DFT results

MgHgZn2Te4 (space group P3m1) (-2% biaxial strain in the (0001) plane) was studied in DFT-r2SCAN, where its frequency of the lowest Γ-point optical mode (negative values denote imaginary frequencies) equals 22.91 cm-1.